| compound | space group | system | functional | interstitial helium binding energy [eV] | partial atomic volume of a single added He atom [Å^3] | change in total magnetic moment of the cell on adding one He atom [Bohr magnetons] |
|---|---|---|---|---|---|---|
| NaTi3ReRu2AlBi | I-4m2 | He_i | r2SCAN | -0.60 | 9.0 | 0.00 |